formula, symmetry, case, method, result
Pt3NiS8, R-3m, +0.8% biaxial strain in the (10-10) plane, r2SCAN+D3(BJ), E_strain 0.723 meV atom⁻¹; average of the two in-plane principal stresses (tension taken as positive) 0.867 GPa
ringwoodite (Mg2O4Si), -, "(001) biaxial strain, ε = -2.4%", r²SCAN, E_strain 13.86 meV atom⁻¹; average of the two in-plane principal stresses (tension taken as positive) -10.35 GPa
KNa2OPS3, "Cm, no. 8", "(001) biaxial strain, ε = +4.5%", MACE-MPA-0 (machine-learned potential), E_strain 1.940 meV atom⁻¹; average of the two in-plane principal stresses (tension taken as positive) 0.213 GPa
TaGaSeCl4, C2, -3% uniaxial strain along [100], rVV10, E_strain 1.561 meV atom⁻¹; tension-positive uniaxial stress -0.591 GPa
diamond (C), -, "+2.4% biaxial strain parallel to (110), zero out-of-plane strain", DFT-LDA, E_strain 23.95 meV atom⁻¹; average of the two in-plane principal stresses (tension taken as positive) 28.43 GPa
Cu2O, "Pn-3m, no. 224", "(111) biaxial strain, ε = +1.5%", GGA-PBEsol, E_strain 0.557 meV atom⁻¹; average of the two in-plane principal stresses (tension taken as positive) 0.532 GPa
La6CoSn2, P-62m, +0.75% biaxial strain in the (0001) plane, PET-OMat-S (machine-learned potential), E_strain 0.274 meV atom⁻¹; average of the two in-plane principal stresses (tension taken as positive) 0.148 GPa
CGeSi2, "Cmm2, no. 35", uniaxial [001] strain of +3%, MACE-MPA-0 (machine-learned potential), E_strain 2.098 meV atom⁻¹; tension-positive uniaxial stress 1.503 GPa
AlLaNi, "C2/m, no. 12", [010]–[100] shear strain: +2.25%, SevenNet-l3i5 (machine-learned potential), E_strain 1.162 meV atom⁻¹; τ_shear 0.785 GPa
CdPd7, "Fm-3m, no. 225", "(110) biaxial strain, ε = -2.4%", GFN1-xTB (tight binding), E_strain 4.905 meV atom⁻¹; average of the two in-plane principal stresses (tension taken as positive) -2.580 GPa
ZnAl2SeTe3, P1, -2.25% uniaxial strain along [001], r2SCAN+SOC, E_strain 2.758 meV atom⁻¹; tension-positive uniaxial stress -1.327 GPa
CdCu2GeS2Te2, "Fmm2, no. 42", uniaxial [001] strain of +1.5%, r²SCAN, E_strain 0.676 meV atom⁻¹; tension-positive uniaxial stress 0.655 GPa
β-MgMoO4, "C2/m, no. 12", uniaxial [100] strain of +4.5%, GGA-PBEsol, E_strain 8.127 meV atom⁻¹; tension-positive uniaxial stress 4.520 GPa
BrCaI2K, "P1, no. 1", "(001) biaxial strain, ε = +1%", r²SCAN, E_strain 0.626 meV atom⁻¹; average of the two in-plane principal stresses (tension taken as positive) 0.238 GPa
rock-salt InN, Fm-3m, "-2.4% biaxial strain in the (110) plane, other dimensions held", GFN1-xTB (tight binding), E_strain 15.40 meV atom⁻¹; average of the two in-plane principal stresses (tension taken as positive) -8.013 GPa
β-Sn, "I4_1/amd, no. 141", uniaxial [110] strain of +1.5%, GFN1-xTB (tight binding), E_strain 1.230 meV atom⁻¹; tension-positive uniaxial stress 1.134 GPa